First-principles data

formula & space group & method & remark & result \\
\hline
tetragonal ZrHfSc6Mg4 & I4/mmm & PET-MAD-S 1.6 (machine-learned potential) & - & volume of the conventional unit cell 569.5 Å³; number of atoms in the cell 24 \\
orthorhombic Nb2VC2 & Immm & MS1 & - & unit cell volume 121.0 Å³; number of atoms in the cell 10 \\
hexagonal Re & P63/mmc & SevenNet-0 (machine-learned potential) & - & unit cell volume 60.44 Å³; number of atoms in the cell 4 \\
orthorhombic ThCuTlSe3 & Cmcm & DFT-r2SCAN & - & unit cell volume (Z = 4) 667.4 Å³; volume per atom 27.81 Å³ \\
orthorhombic CdCeCsSe3 & Cmcm & HSEsol & - & unit cell volume (24 atoms) 786.0 Å³ \\
CrTiHfN3 & I4mm & SCAN & - & volume of the unit cell 121.1 Å³; number of formula units Z 2 \\
CaGeN & P4/nmm & r2SCAN+rVV10 & - & cell volume (6 atoms) 94.14 Å³ \\
monoclinic CuAl2 & C2/c & HSE12 & - & unit-cell volume (Z = 4) 176.2 Å³ \\
γ-FeTiH2 & Cmmm & MACE-MPA-0 (machine-learned potential) & - & unit cell volume (Z = 4) 118.6 Å³; volume per atom 7.415 Å³ \\
tetragonal Ti3CaBa2O9 & P4/mmm & r2SCAN+rVV10 & - & unit cell volume (Z = 1) 183.0 Å³; volume per atom 12.20 Å³ \\
tetragonal NbKAs2 & I-42d & DFT-PBE & - & volume of the conventional unit cell 562.2 Å³; number of atoms in the cell 16; volume per atom 35.14 Å³ \\
Ca3Cu7MgZn & R3m & DFT-r2SCAN & - & cell volume (hexagonal axes, Z = 3) 606.1 Å³ \\
rhombohedral VY3O6 & R-3 & r2SCAN+U & - & cell volume (hexagonal axes) 816.0 Å³; number of atoms in the cell 60; volume per atom 13.60 Å³ \\
HgCl2 & Pnnm & DFT-r2SCAN & - & volume of the conventional unit cell 170.5 Å³; number of atoms in the cell 6 \\
rock-salt BiY & Fm-3m & DFT-r2SCAN & - & unit cell volume 252.8 Å³; number of formula units Z 4 \\
tetragonal NiTl2Br5 & I4mm & r2SCAN+U+rVV10 & - & unit cell volume (Z = 2) 496.0 Å³; volume per atom 31.00 Å³ \\
Hf4SnC2As & P-6m2 & DFT-PBEsol & - & unit cell volume 129.6 Å³; number of atoms in the cell 8 \\
orthorhombic Ni & Cmcm & EAM (force field) & - & unit-cell volume 45.77 Å³; number of atoms in the cell 4 \\
orthorhombic Al2Sc3Lu3N & Fmm2 & DFT-r2SCAN & - & volume of the unit cell 746.7 Å³; number of atoms in the cell 36 \\
B1 NaBr & - & MACE-MPA-0 (machine-learned potential) & - & unit cell volume (Z = 4) 220.8 Å³; volume per atom 27.59 Å³ \\
CaCu5-type Co5La & - & PET-OMat-S (machine-learned potential) & - & cell volume (Z = 1) 86.89 Å³ \\
CI2Se4 & Pna21 & PET-OMat-S+D3(BJ) (machine-learned potential) & doubtful: it relaxed to a cell whose proportions differ from the given one's by over 8% & cell volume V 821.5 Å³; number of formula units Z 4 \\
rhombohedral Pt3Al3Ti2 & R-3m & EAM (force field) & - & conventional cell volume (hexagonal axes) 769.3 Å³; number of atoms in the cell 48; volume per atom 16.03 Å³ \\
triclinic Li3AsO4·8H2O & P1 & r2SCAN+rVV10 & - & unit-cell volume 271.4 Å³; number of atoms in the cell 32 \\
MnPt6Ag & P4/mmm & DFT-r2SCAN & - & unit cell volume (8 atoms) 122.3 Å³ \\
monoclinic Sb2TeSe4 & C2/m & rev-vdW-DF2 & doubtful & conventional cell volume (Z = 2) 446.0 Å³ \\
Mg3W2H18 & R-3c & r2SCANh & - & volume of the unit cell (hexagonal axes, 138 atoms) 1127 Å³; volume per atom 8.170 Å³ \\
tetragonal MgCu2Sr2O2Se2 & I4/mmm & r2SCAN+D3(BJ)-ATM & - & volume of the unit cell (18 atoms) 297.1 Å³ \\
orthorhombic WNb3S8 & Imm2 & GFN1-xTB (tight binding) & doubtful: this method may have relaxed the cell to another structure than the given one & conventional cell volume 403.7 Å³; number of formula units Z 2 \\
Sc2YAl2N5 & R3m & DFT (LDA) & - & unit-cell volume (hexagonal axes, 30 atoms) 311.8 Å³; volume per atom 10.39 Å³ \\
tetragonal La2O3 & P42/mcm & PET-MAD-S 1.6+D3(BJ) (machine-learned potential) & - & cell volume V 184.1 Å³; number of atoms in the cell 10 \\
SiO2 & P61 & DFT-PBE & - & cell volume V 309.8 Å³; number of atoms in the cell 18 \\